Calculated properties

Formula; Symmetry; System; Theory; Remark; Result; observed
SrCoHf₂N₄; Cmcm; -; r2SCAN meta-GGA; -; "theoretical smallest valence-to-conduction band separation at the same k-point 0.57 eV; bandgap calculated with spin–orbit coupling (SOC) 0.50 eV"; -
Ba3BeZr6Cl18; R-3c; -; r²SCAN+rVV10; -; theoretical smallest valence-to-conduction band separation at the same k-point 1.22 eV; -
Sr₇Ag₂Al₆F₃₄; C2/m; -; HSE06 hybrid DFT; -; "theoretical smallest valence-to-conduction band separation at the same k-point 5.32 eV; bandgap calculated with spin–orbit coupling (SOC) 5.23 eV"; -
C₁₅H₁₆N₂O; Cc; -; HSE06 hybrid DFT; -; "theoretical smallest valence-to-conduction band separation at the same k-point 4.03 eV; bandgap calculated with spin–orbit coupling (SOC) 4.03 eV"; -
Eu2Mg3H10; C2/m; -; HSE06 hybrid DFT; -; theoretical smallest valence-to-conduction band separation at the same k-point 2.18 eV; -
Pu₂BrF₄; R-3m; -; HSE06 hybrid DFT; -; theoretical smallest valence-to-conduction band separation at the same k-point 0.15 eV; -
GaAl₂Sb₃; Cc; -; GW (G0W0@r²SCAN); -; "theoretical smallest valence-to-conduction band separation at the same k-point 1.75 eV; renormalisation factor Z at the valence-band maximum 0.78; Z_CBM 0.78; bandgap calculated with spin–orbit coupling (SOC) 1.55 eV; theoretical lowest direct bandgap including spin-orbit interaction 1.55 eV"; -
PdSe; P4₂/mbc; geometry optimized with r2SCAN; PBE0; -; theoretical smallest valence-to-conduction band separation at the same k-point 1.54 eV; -
O3-type NaCrS2; R-3m; -; GW (G0W0@r²SCAN); -; "theoretical smallest valence-to-conduction band separation at the same k-point 2.75 eV; bandgap calculated with spin–orbit coupling (SOC) 2.75 eV; absolute energy difference between the majority- and minority-spin VBMs 0.40 eV; separation of the spin-resolved conduction band edges Ec↑ and Ec↓ 0.13 eV; renormalisation factor Z at the valence-band maximum 0.69; Z_CBM 0.69"; -
ZnTeF6; R-3; -; HSE06 hybrid DFT; -; "theoretical smallest valence-to-conduction band separation at the same k-point 5.38 eV; bandgap calculated with spin–orbit coupling (SOC) 4.76 eV; theoretical lowest direct bandgap including spin-orbit interaction 5.26 eV"; -
Lu₄HfO₈; Cmc2₁; -; PBE0; -; "theoretical smallest valence-to-conduction band separation at the same k-point 6.35 eV; density 8.38 g cm⁻³; ΔE vs. competing phases 37 meV atom⁻¹"; -
CsCuH₂F₈; C2/m; -; HSE06 hybrid DFT; -; "theoretical smallest valence-to-conduction band separation at the same k-point 2.67 eV; bandgap calculated with spin–orbit coupling (SOC) 2.65 eV"; -
olivine-type Ca₂GeO₄; -; -; HSE06 hybrid DFT; -; theoretical smallest valence-to-conduction band separation at the same k-point 5.57 eV; -
LiAcMgSe₃; P2₁/m; -; HSE06 hybrid DFT; -; "theoretical smallest valence-to-conduction band separation at the same k-point 2.45 eV; bandgap calculated with spin–orbit coupling (SOC) 2.35 eV; theoretical lowest direct bandgap including spin-orbit interaction 2.37 eV"; -
SrBiO(BO₃); P2₁/c; -; HSE06 hybrid DFT; -; "theoretical smallest valence-to-conduction band separation at the same k-point 4.74 eV; bandgap calculated with spin–orbit coupling (SOC) 4.25 eV; theoretical lowest direct bandgap including spin-orbit interaction 4.31 eV"; -
CaGe₂P₂; P4₂mc; -; HSE06 hybrid DFT; -; "theoretical smallest valence-to-conduction band separation at the same k-point 1.00 eV; bandgap calculated with spin–orbit coupling (SOC) 0.81 eV"; -
Li3MoCl6; P-31c; -; HSE06 hybrid DFT; -; theoretical smallest valence-to-conduction band separation at the same k-point 4.06 eV; -
Rb2NaAmF6; I4/m; -; HSE06 hybrid DFT; -; theoretical smallest valence-to-conduction band separation at the same k-point 3.62 eV; -
Rb₂ThS₃; C2/m; -; HSE06 hybrid DFT; -; "theoretical smallest valence-to-conduction band separation at the same k-point 3.97 eV; bandgap calculated with spin–orbit coupling (SOC) 3.81 eV; theoretical lowest direct bandgap including spin-orbit interaction 3.93 eV"; -
Tl₂PdF₈; C2/m; -; HSE06 hybrid DFT; -; theoretical smallest valence-to-conduction band separation at the same k-point 1.80 eV; -
Na₄Ni₃Sb₂O₁₀; C2/m; -; HSE06 hybrid DFT; -; "theoretical smallest valence-to-conduction band separation at the same k-point 3.79 eV; bandgap calculated with spin–orbit coupling (SOC) 3.77 eV"; -
Ag3MnCl8; C2/m; -; HSE06 hybrid DFT; -; theoretical smallest valence-to-conduction band separation at the same k-point 0.97 eV; -
RbSc(SO₄)₂; P-3m1; -; HSE06 hybrid DFT; -; theoretical smallest valence-to-conduction band separation at the same k-point 6.24 eV; -
Ba₂SmMoO₆; P-1; -; HSE06 hybrid DFT; 4f levels left out; theoretical smallest valence-to-conduction band separation at the same k-point 1.28 eV; -
C₂₄H₂₂CuN₄O₈; P-1; -; HSE06 hybrid DFT; -; theoretical smallest valence-to-conduction band separation at the same k-point 3.93 eV; -
Tl₂AcPuS₄; P2/m; -; HSE06 hybrid DFT; -; theoretical smallest valence-to-conduction band separation at the same k-point 2.51 eV; -
LiNpSbS4; Imma; -; HSE06 hybrid DFT; -; theoretical smallest valence-to-conduction band separation at the same k-point 1.32 eV; -
Mg₉In₂O₁₂; C2/m; -; HSE06 hybrid DFT; -; theoretical smallest valence-to-conduction band separation at the same k-point 3.79 eV; -
Nb₃SeBr₆Cl; P3m1; -; HSE06 hybrid DFT; -; "theoretical smallest valence-to-conduction band separation at the same k-point 1.56 eV; bandgap calculated with spin–orbit coupling (SOC) 1.56 eV"; -
Li₂In₂SiS₆; Cc; -; r2SCAN meta-GGA; -; theoretical smallest valence-to-conduction band separation at the same k-point 2.65 eV; band gap 3.61 eV
Cu3(SeO3)2Br2; C2/m; -; HSE06 hybrid DFT; -; theoretical smallest valence-to-conduction band separation at the same k-point 2.83 eV; -
CaBi₂O₄; C2/m; -; HSE06 hybrid DFT; -; "theoretical smallest valence-to-conduction band separation at the same k-point 3.16 eV; bandgap calculated with spin–orbit coupling (SOC) 2.85 eV; theoretical lowest direct bandgap including spin-orbit interaction 3.09 eV"; -